{"formula": "KLiTeCl6", "sg": "P312", "xc": "r²SCAN+rVV10", "conventional cell volume (Z = 1) [Å³]": 252.5, "volume per atom [Å³]": 28.06}
{"formula": "orthorhombic Pd4Ge", "sg": "Cmmm", "xc": "PET-OMat-S (machine-learned potential)", "conventional cell volume (Z = 2) [Å³]": 162.7, "volume per atom [Å³]": 16.27}